First-principles data

Formula, Symmetry, Functional, Remark, Result
Lu2CrFeO6, P21/c, PBE+U, -, unit cell volume 220.6 Å³; number of formula units Z 2
Sb₂O₅, P2₁/c, PET-MAD-S 1.6 (machine-learned potential), -, volume of the conventional unit cell (14 atoms) 161.0 Å³
NiAgSn₆, P-3, PET-OMat-S (machine-learned potential), -, cell volume (24 atoms) 593.8 Å³
BaY2F8, P4/mmm, r2SCAN, -, volume of the conventional unit cell 183.3 Å³; number of atoms in the cell 11
PtNi₁₅, P-6m2, r2SCAN, -, unit-cell volume (16 atoms) 175.1 Å³
Ca3Ga2Bi4, C2/c, r²SCAN+rVV10, -, cell volume 1119 Å³; number of atoms in the cell 36; volume per atom 31.09 Å³
TiO₂, P4₂/nmc, r2SCAN, -, unit-cell volume (Z = 2) 58.94 Å³; volume per atom 9.823 Å³
2H-CrS₂, -, HSE06+D3, -, volume of the conventional unit cell (6 atoms) 97.86 Å³
HfTa₃O₈, R-3, PBEsol, -, "conventional cell volume (hexagonal axes, Z = 3) 388.4 Å³"
Hf2VCN2, Imm2, r2SCAN, not the ground state; doubtful, cell volume V 132.1 Å³; number of formula units Z 2; volume per atom 11.01 Å³
Nb₈Cr₂Sn₃Si₃, Fmm2, PBE, -, unit-cell volume 1106 Å³; number of formula units Z 4
2H-InAs, -, HSE06, -, volume of the conventional unit cell 113.9 Å³; number of formula units Z 2